DFT results

Formula  Symmetry  Case  Theory  Result
Cd2HgS3(100)  #36  18.6 Å slab  DFT-HSE06  surface ionisation energy 6.3 eV
β-Ge3N4  P63/m  (11-20) surface, ending in half a plane of N over Ge, from the bulk band edges  DFT-r2SCAN  surface ionisation energy 6.4 eV
BaCu3O4(111)  #65  outermost layer O, subsurface Cu, from the bulk band edges  DFT-r2SCAN  surface ionisation energy 4.2 eV
ordered CuGa0.75Al0.25Se2(112)  #1  outermost layer Cu2Ga2Se4, subsurface Cu2GaAlSe4, from the bulk band edges  DFT-r2SCAN  surface ionisation energy 5.1 eV
Zr2N2O(100)  #139  10.0 Å slab  HISS  surface ionisation energy 5.6 eV
Si2BAs(112)  #122  outermost layer Si, subsurface Si and BAs, from the bulk band edges  DFT-r2SCAN  surface ionisation energy 5.2 eV
monoclinic Sr2MnMoO6(10-1)  -  outermost layer O, subsurface O and O, from the bulk band edges  DFT-HSE06  surface ionisation energy 5.7 eV
zinc indium selenide(100)  #82  outermost layer Se, subsurface Se and ZnIn2, from the bulk band edges  r2SCAN+rVV10  surface ionisation energy 6.6 eV
Zn3Mn3O8(001)  #12  outermost layer Mn, subsurface Zn, from the bulk band edges  DFT-HSE06  surface ionisation energy 2.8 eV
Ba2Cu2ThS5(10-1)  #12  outermost layer half a plane of Cu, subsurface S and S, from the bulk band edges  DFT-r2SCAN  surface ionisation energy 4.9 eV
ordered Cd0.8Zn0.2S  -  (010)-oriented film, ~10 Å thick ({110} of the parent cubic lattice), outermost S replaced by Se  DFT-HSE06  ionisation energy 6.2 eV
Ag2HgGeSeS3(110)  #8  outermost layer half a plane of Hg, subsurface Se, from the bulk band edges  DFT-r2SCAN  surface ionisation energy 5.5 eV